Simulation summary

Calculations on rhombohedral Ca3Mg2Ag7 in R-3m with r²SCAN yield an interband part of Im ε(ω) at a photon energy of 3 eV of 1.7 and an interband part of Im ε(ω) at a photon energy of 5 eV of 4.5.
Calculations on TaNb3Zn8 in P3m1 with r²SCAN yield an interband part of Im ε(ω) at a photon energy of 0.5 eV of 72, an interband part of Im ε(ω) at a photon energy of 0.75 eV of 45, an interband part of Im ε(ω) at a photon energy of 1 eV of 43, an interband part of Im ε(ω) at a photon energy of 1.25 eV of 43, an interband part of Im ε(ω) at a photon energy of 1.5 eV of 36 and an interband part of Im ε(ω) at a photon energy of 2 eV of 19.
With r²SCAN, we obtain for rhombohedral Ba2Au15Sn2 in R-3m an interband part of Im ε(ω) at a photon energy of 0.5 eV of 103, an interband part of Im ε(ω) at a photon energy of 0.75 eV of 59, an interband part of Im ε(ω) at a photon energy of 1 eV of 43, an interband part of Im ε(ω) at a photon energy of 1.25 eV of 27, an interband part of Im ε(ω) at a photon energy of 1.5 eV of 19 and an interband part of Im ε(ω) at a photon energy of 2 eV of 12.
With r²SCAN, we obtain for cubic Mn3Ni in Fm-3m an interband part of Im ε(ω) at a photon energy of 0.5 eV of 57, an interband part of Im ε(ω) at a photon energy of 0.75 eV of 43, an interband part of Im ε(ω) at a photon energy of 1 eV of 19, an interband part of Im ε(ω) at a photon energy of 1.25 eV of 8.5, an interband part of Im ε(ω) at a photon energy of 1.5 eV of 7.5 and an interband part of Im ε(ω) at a photon energy of 2 eV of 13.
Calculations on monoclinic Ca3Ag7Ga4 in C2/m with r²SCAN yield an interband part of Im ε(ω) at a photon energy of 3 eV of 6.4 and an interband part of Im ε(ω) at a photon energy of 5 eV of 4.7.
Calculations on rhombohedral ordered YSe0.5S0.5 in R-3m with r²SCAN yield an interband part of Im ε(ω) at a photon energy of 0.5 eV of 90, an interband part of Im ε(ω) at a photon energy of 0.75 eV of 22, an interband part of Im ε(ω) at a photon energy of 1 eV of 8.9, an interband part of Im ε(ω) at a photon energy of 1.25 eV of 14, an interband part of Im ε(ω) at a photon energy of 1.5 eV of 24 and an interband part of Im ε(ω) at a photon energy of 2 eV of 6.1.
Calculations on orthorhombic BaLa4Sb5 in Immm with r2SCAN+rVV10 yield an interband part of Im ε(ω) at a photon energy of 3 eV of 9.4 and an interband part of Im ε(ω) at a photon energy of 5 eV of 8.3.
Calculations on orthorhombic Mg5Ag6Ga in Immm with r²SCAN yield an interband part of Im ε(ω) at a photon energy of 0.5 eV of 78, an interband part of Im ε(ω) at a photon energy of 0.75 eV of 31, an interband part of Im ε(ω) at a photon energy of 1 eV of 14, an interband part of Im ε(ω) at a photon energy of 1.25 eV of 12, an interband part of Im ε(ω) at a photon energy of 1.5 eV of 13 and an interband part of Im ε(ω) at a photon energy of 2 eV of 21.
With r²SCAN, we obtain for tetragonal YTi2Ir3 in P4/mmm an interband part of Im ε(ω) at a photon energy of 3 eV of 22 and an interband part of Im ε(ω) at a photon energy of 5 eV of 13.
With r²SCAN, we obtain for tetragonal ScMg3Au12 in P4/mmm an interband part of Im ε(ω) at a photon energy of 3 eV of 9.8 and an interband part of Im ε(ω) at a photon energy of 5 eV of 5.5.
Calculations on hexagonal CaTiSe3 in P63/mmc with r2SCAN+rVV10 yield an interband part of Im ε(ω) at a photon energy of 3 eV of 8.3 and an interband part of Im ε(ω) at a photon energy of 5 eV of 7.8.
Calculations on rhombohedral YPt4ZnAl2 in R-3m with r²SCAN yield an interband part of Im ε(ω) at a photon energy of 0.5 eV of 31, an interband part of Im ε(ω) at a photon energy of 0.75 eV of 48, an interband part of Im ε(ω) at a photon energy of 1 eV of 38, an interband part of Im ε(ω) at a photon energy of 1.25 eV of 38, an interband part of Im ε(ω) at a photon energy of 1.5 eV of 29 and an interband part of Im ε(ω) at a photon energy of 2 eV of 21.
Calculations on La3MgRh8 in R3m with r²SCAN yield an interband part of Im ε(ω) at a photon energy of 3 eV of 16 and an interband part of Im ε(ω) at a photon energy of 5 eV of 9.3.
Calculations on V3WMo3 in P21/m with r²SCAN yield an interband part of Im ε(ω) at a photon energy of 3 eV of 22 and an interband part of Im ε(ω) at a photon energy of 5 eV of 17.
With r²SCAN, we obtain for Y5PdCu4 in P4/mmm an interband part of Im ε(ω) at a photon energy of 0.5 eV of 59, an interband part of Im ε(ω) at a photon energy of 0.75 eV of 49, an interband part of Im ε(ω) at a photon energy of 1 eV of 26, an interband part of Im ε(ω) at a photon energy of 1.25 eV of 15, an interband part of Im ε(ω) at a photon energy of 1.5 eV of 8.8 and an interband part of Im ε(ω) at a photon energy of 2 eV of 5.6.
Calculations on orthorhombic Ag6Zn5In in Cmmm with r²SCAN yield an interband part of Im ε(ω) at a photon energy of 0.5 eV of 55, an interband part of Im ε(ω) at a photon energy of 0.75 eV of 20, an interband part of Im ε(ω) at a photon energy of 1 eV of 8.2, an interband part of Im ε(ω) at a photon energy of 1.25 eV of 6.0, an interband part of Im ε(ω) at a photon energy of 1.5 eV of 13 and an interband part of Im ε(ω) at a photon energy of 2 eV of 14.